compound; space group; theory; isochoric heat capacity (50 K) [J/(mol K)]; isochoric heat capacity (100 K) [J/(mol K)]; isochoric heat capacity (200 K) [J/(mol K)]; isochoric heat capacity (298 K) [J/(mol K)]; isochoric heat capacity (600 K) [J/(mol K)]; isochoric heat capacity (1000 K) [J/(mol K)]
BaCaAg2As2; P-3m1; r²SCAN+rVV10; 70.2; 116.4; 139.8; 145.2; 148.2; 149.4
Tb3Cu3Sb4; I-43d, No. 220; r²SCAN; 103; 190; 232; 241; 247; 249
Ag3Mn3TiS8; R-3m, No. 166; r²SCAN; 120; 236; 326; 351; 368; 372
C3BiH9; P-1, No. 2; r²SCAN+rVV10; 48; 79; 112; 138; 196; 242
V3Se4; C2/m, No. 12; r²SCAN; 38.5; 102.9; 150.5; 163.1; 171.5; 173.6
La3BeScS7; P63; r²SCAN; 68; 157; 241; 269; 292; 296
MoSeCl3; C2/c, No. 15; r²SCAN+U+rVV10; 34.0; 72.5; 105.0; 115.0; 122.0; 124.0
KIn(SeO3)2; Pnma, No. 62; r²SCAN; 48; 103; 163; 195; 231; 242
half-Heusler TiPtGe; F-43m; r²SCAN; 16.5; 42.3; 63.3; 69.3; 73.5; 74.4
Ca8PtN4; F-43m, No. 216; r²SCAN; 62; 153; 252; 287; 315; 321
BaAl4; I4/mmm, No. 139; r²SCAN; 29.5; 69.0; 104.0; 114.5; 122.0; 123.5
GdNbO4; C2/c; r²SCAN; 18.6; 50.4; 92.4; 114.6; 138.6; 145.2